* Na₃CdIn₃Br₈ (R3̄m): r²SCAN+rVV10 electric field gradient (EFG) Vzz at indium nuclei -2.77 ×10²¹ V/m², electric field gradient asymmetry η at the indium nucleus 0.40, absolute value of the nuclear quadrupole coupling constant of indium 51.7 MHz, In NQR frequency ν_NQR (highest line) 8.50 MHz
* Sr3Au4In4 (Immm): r2SCAN electric field gradient (EFG) Vzz at indium nuclei 5.90 ×10²¹ V/m², electric field gradient asymmetry η at the indium nucleus 0.80, absolute value of the nuclear quadrupole coupling constant of indium 110 MHz, In NQR frequency ν_NQR (highest line) 17.4 MHz
* InCrZrS₃ (Cmcm): r2SCAN electric field gradient (EFG) Vzz at indium nuclei 8.70 ×10²¹ V/m², electric field gradient asymmetry η at the indium nucleus 0.53, absolute value of the nuclear quadrupole coupling constant of indium 162 MHz, In NQR frequency ν_NQR (highest line) 26.4 MHz, electric field gradient (EFG) Vzz at chromium nuclei -1.81 ×10²¹ V/m², electric field gradient asymmetry η at the chromium nucleus 0.41
* Y₂Ag₂GeSi (P6̄m2): r2SCAN electric field gradient (EFG) Vzz at yttrium nuclei -0.83 ×10²¹ V/m², electric field gradient asymmetry η at the yttrium nucleus 0.00, electric field gradient (EFG) Vzz at germanium nuclei -1.32 ×10²¹ V/m², electric field gradient asymmetry η at the germanium nucleus 0.00, absolute value of the nuclear quadrupole coupling constant of germanium 6.27 MHz, Ge NQR frequency ν_NQR (highest line) 1.05 MHz
* NiCo8S8 (Fm-3m): r2SCAN electric field gradient (EFG) Vzz at nickel nuclei 0.30 ×10²¹ V/m², electric field gradient asymmetry η at the nickel nucleus 0.00, absolute value of the nuclear quadrupole coupling constant of nickel 1.18 MHz, Ni NQR frequency ν_NQR (highest line) 0.592 MHz, electric field gradient (EFG) Vzz at cobalt nuclei -3.05 ×10²¹ V/m², electric field gradient asymmetry η at the cobalt nucleus 0.21
* Sc₄Ru₂CuZn (R3̄m): r2SCAN electric field gradient (EFG) Vzz at ruthenium nuclei -0.26 ×10²¹ V/m², electric field gradient asymmetry η at the ruthenium nucleus 0.00, absolute value of the nuclear quadrupole coupling constant of ruthenium 2.85 MHz, Ru NQR frequency ν_NQR (highest line) 0.855 MHz, electric field gradient (EFG) Vzz at copper nuclei 0.11 ×10²¹ V/m², electric field gradient asymmetry η at the copper nucleus 0.00
* YPd2Sn4 (Pnma): r2SCAN electric field gradient (EFG) Vzz at yttrium nuclei 3.14 ×10²¹ V/m², electric field gradient asymmetry η at the yttrium nucleus 0.57
* Ba₅SrMg₆ (Immm): r2SCAN electric field gradient (EFG) Vzz at strontium nuclei 0.68 ×10²¹ V/m², electric field gradient asymmetry η at the strontium nucleus 0.44, absolute value of the nuclear quadrupole coupling constant of strontium 5.04 MHz, Sr NQR frequency ν_NQR (highest line) 0.826 MHz
* Cu₂UI₈ (C2/m): r²SCAN+rVV10 electric field gradient (EFG) Vzz at copper nuclei -3.48 ×10²¹ V/m², electric field gradient asymmetry η at the copper nucleus 0.87, absolute value of the nuclear quadrupole coupling constant of copper 18.5 MHz, Cu NQR frequency ν_NQR (highest line) 10.3 MHz
* HgIn₂Ga₂Cl₆ (P1̄): r²SCAN+rVV10 electric field gradient (EFG) Vzz at indium nuclei -4.11 ×10²¹ V/m², electric field gradient asymmetry η at the indium nucleus 0.99, absolute value of the nuclear quadrupole coupling constant of indium 76.8 MHz, In NQR frequency ν_NQR (highest line) 11.7 MHz, electric field gradient (EFG) Vzz at gallium nuclei -10.3 ×10²¹ V/m², electric field gradient asymmetry η at the gallium nucleus 0.33
* SrCu₂Al₂ (P4/nmm): r2SCAN electric field gradient (EFG) Vzz at strontium nuclei 0.98 ×10²¹ V/m², electric field gradient asymmetry η at the strontium nucleus 0.00, absolute value of the nuclear quadrupole coupling constant of strontium 7.20 MHz, Sr NQR frequency ν_NQR (highest line) 1.20 MHz
* Y₅PdSb₂ (Pnma): r²SCAN+rVV10 electric field gradient (EFG) Vzz at palladium nuclei 9.86 ×10²¹ V/m², electric field gradient asymmetry η at the palladium nucleus 0.30, absolute value of the nuclear quadrupole coupling constant of palladium 157 MHz, Pd NQR frequency ν_NQR (highest line) 46.4 MHz, electric field gradient (EFG) Vzz at antimony nuclei -5.67 ×10²¹ V/m², electric field gradient asymmetry η at the antimony nucleus 0.86
* W2Mn3Si (R-3m): r2SCAN electric field gradient (EFG) Vzz at tungsten nuclei -8.30 ×10²¹ V/m², electric field gradient asymmetry η at the tungsten nucleus 0.00, electric field gradient (EFG) Vzz at manganese nuclei -3.09 ×10²¹ V/m², electric field gradient asymmetry η at the manganese nucleus 0.25, absolute value of the nuclear quadrupole coupling constant of manganese 24.7 MHz, Mn NQR frequency ν_NQR (highest line) 7.31 MHz
* CuFeCr4Se4S4 (F-43m): r2SCAN electric field gradient (EFG) Vzz at selenium nuclei 3.42 ×10²¹ V/m², electric field gradient asymmetry η at the selenium nucleus 0.00, electric field gradient (EFG) Vzz at sulfur nuclei 1.39 ×10²¹ V/m², electric field gradient asymmetry η at the sulfur nucleus 0.00, absolute value of the nuclear quadrupole coupling constant of sulfur 2.33 MHz, S NQR frequency ν_NQR (highest line) 1.16 MHz
* Ca₂Pd₄Sn₃As (P4̄m2): r2SCAN electric field gradient (EFG) Vzz at calcium nuclei -0.63 ×10²¹ V/m², electric field gradient asymmetry η at the calcium nucleus 0.88, absolute value of the nuclear quadrupole coupling constant of calcium 0.625 MHz, Ca NQR frequency ν_NQR (highest line) 0.123 MHz, electric field gradient (EFG) Vzz at arsenic nuclei -9.11 ×10²¹ V/m², electric field gradient asymmetry η at the arsenic nucleus 0.00
* USbS (P4/nmm): r2SCAN electric field gradient (EFG) Vzz at antimony nuclei -36.9 ×10²¹ V/m², electric field gradient asymmetry η at the antimony nucleus 0.00, absolute value of the nuclear quadrupole coupling constant of antimony 484 MHz, Sb NQR frequency ν_NQR (highest line) 145 MHz, electric field gradient (EFG) Vzz at sulfur nuclei -3.01 ×10²¹ V/m², electric field gradient asymmetry η at the sulfur nucleus 0.00
* KSrNb₂O₆F (Immm): r2SCAN electric field gradient (EFG) Vzz at potassium nuclei -2.32 ×10²¹ V/m², electric field gradient asymmetry η at the potassium nucleus 0.10, absolute value of the nuclear quadrupole coupling constant of potassium 3.38 MHz, K NQR frequency ν_NQR (highest line) 1.69 MHz, electric field gradient (EFG) Vzz at niobium nuclei 6.10 ×10²¹ V/m², electric field gradient asymmetry η at the niobium nucleus 0.21
* Au₄In₃Ga (P2/c): r2SCAN electric field gradient (EFG) Vzz at gallium nuclei 2.09 ×10²¹ V/m², electric field gradient asymmetry η at the gallium nucleus 0.40, absolute value of the nuclear quadrupole coupling constant of gallium 8.63 MHz, Ga NQR frequency ν_NQR (highest line) 4.43 MHz
* La₂Zn₂Sn (P4/mbm): r2SCAN electric field gradient (EFG) Vzz at lanthanum nuclei 4.88 ×10²¹ V/m², electric field gradient asymmetry η at the lanthanum nucleus 0.19, absolute value of the nuclear quadrupole coupling constant of lanthanum 24.3 MHz, La NQR frequency ν_NQR (highest line) 5.19 MHz, electric field gradient (EFG) Vzz at zinc nuclei -4.20 ×10²¹ V/m², electric field gradient asymmetry η at the zinc nucleus 0.77
* CsTl₂BiF₆ (P2₁/c): r2SCAN electric field gradient (EFG) Vzz at cesium nuclei -11.6 ×10²¹ V/m², electric field gradient asymmetry η at the cesium nucleus 0.28, absolute value of the nuclear quadrupole coupling constant of cesium 0.966 MHz, Cs NQR frequency ν_NQR (highest line) 0.205 MHz, electric field gradient (EFG) Vzz at thallium nuclei 1.46 ×10²¹ V/m², electric field gradient asymmetry η at the thallium nucleus 0.65
* Ti(SeO₃)₂ (R3): r²SCAN+rVV10 electric field gradient (EFG) Vzz at titanium nuclei -2.11 ×10²¹ V/m², electric field gradient asymmetry η at the titanium nucleus 0.00, absolute value of the nuclear quadrupole coupling constant of titanium 12.6 MHz, Ti NQR frequency ν_NQR (highest line) 2.70 MHz
* LaPdGa (P6̄2m): r2SCAN electric field gradient (EFG) Vzz at lanthanum nuclei 12.0 ×10²¹ V/m², electric field gradient asymmetry η at the lanthanum nucleus 0.51, absolute value of the nuclear quadrupole coupling constant of lanthanum 59.8 MHz, La NQR frequency ν_NQR (highest line) 12.5 MHz, electric field gradient (EFG) Vzz at gallium nuclei -4.06 ×10²¹ V/m², electric field gradient asymmetry η at the gallium nucleus 0.07
* Ca2SiO3(OH)2 (Pbca): r2SCAN electric field gradient (EFG) Vzz at silicon nuclei 3.88 ×10²¹ V/m², electric field gradient asymmetry η at the silicon nucleus 0.34
* MgPdIn₄ (I4/mcm): r2SCAN electric field gradient (EFG) Vzz at magnesium nuclei -1.91 ×10²¹ V/m², electric field gradient asymmetry η at the magnesium nucleus 0.00, absolute value of the nuclear quadrupole coupling constant of magnesium 9.19 MHz, Mg NQR frequency ν_NQR (highest line) 2.76 MHz, electric field gradient (EFG) Vzz at palladium nuclei 1.30 ×10²¹ V/m², electric field gradient asymmetry η at the palladium nucleus 0.00
* CeAl₂CmO₆ (Imm2): r²SCAN+U electric field gradient (EFG) Vzz at aluminum nuclei -0.128 ×10²¹ V/m², electric field gradient asymmetry η at the aluminum nucleus 0.06, absolute value of the nuclear quadrupole coupling constant of aluminum 0.452 MHz, Al NQR frequency ν_NQR (highest line) 0.136 MHz
* C7H12Li2O11S (P-1): r²SCAN+rVV10 electric field gradient (EFG) Vzz at sulfur nuclei -1.84 ×10²¹ V/m², electric field gradient asymmetry η at the sulfur nucleus 0.54, absolute value of the nuclear quadrupole coupling constant of sulfur 3.09 MHz, S NQR frequency ν_NQR (highest line) 1.62 MHz
* Y₂CuZn₁₆ (R3m): r2SCAN electric field gradient (EFG) Vzz at copper nuclei -1.64 ×10²¹ V/m², electric field gradient asymmetry η at the copper nucleus 0.00, absolute value of the nuclear quadrupole coupling constant of copper 8.73 MHz, Cu NQR frequency ν_NQR (highest line) 4.36 MHz
* V6MnFe (Pm-3): r2SCAN electric field gradient (EFG) Vzz at vanadium nuclei 4.64 ×10²¹ V/m², electric field gradient asymmetry η at the vanadium nucleus 0.01, absolute value of the nuclear quadrupole coupling constant of vanadium 5.83 MHz, V NQR frequency ν_NQR (highest line) 1.25 MHz, electric field gradient (EFG) Vzz at manganese nuclei 0.00 ×10²¹ V/m², electric field gradient (EFG) Vzz at iron nuclei 0.00 ×10²¹ V/m²
* Ga₄SnO₈ (C2/m): r2SCAN electric field gradient (EFG) Vzz at tin nuclei -8.01 ×10²¹ V/m², electric field gradient asymmetry η at the tin nucleus 0.63
* cubic double perovskite Cs₂AgCrBr₆: r²SCAN+U+rVV10 electric field gradient (EFG) Vzz at chromium nuclei -0.011 ×10²¹ V/m², electric field gradient asymmetry η at the chromium nucleus 0.00, absolute value of the nuclear quadrupole coupling constant of chromium 0.041 MHz, Cr NQR frequency ν_NQR (highest line) 0.020 MHz, electric field gradient (EFG) Vzz at bromine nuclei 32.9 ×10²¹ V/m², electric field gradient asymmetry η at the bromine nucleus 0.00
* LiTb₅Sn₃ (P6₃/mcm): r2SCAN electric field gradient (EFG) Vzz at lithium nuclei -0.05 ×10²¹ V/m², electric field gradient asymmetry η at the lithium nucleus 0.00, absolute value of the nuclear quadrupole coupling constant of lithium 0.049 MHz, Li NQR frequency ν_NQR (highest line) 0.025 MHz, electric field gradient (EFG) Vzz at tin nuclei -3.76 ×10²¹ V/m², electric field gradient asymmetry η at the tin nucleus 0.11
* Ca₂Au₂In (P4/mbm): r2SCAN electric field gradient (EFG) Vzz at calcium nuclei 1.64 ×10²¹ V/m², electric field gradient asymmetry η at the calcium nucleus 0.19, absolute value of the nuclear quadrupole coupling constant of calcium 1.62 MHz, Ca NQR frequency ν_NQR (highest line) 0.346 MHz, electric field gradient (EFG) Vzz at indium nuclei 8.30 ×10²¹ V/m², electric field gradient asymmetry η at the indium nucleus 0.00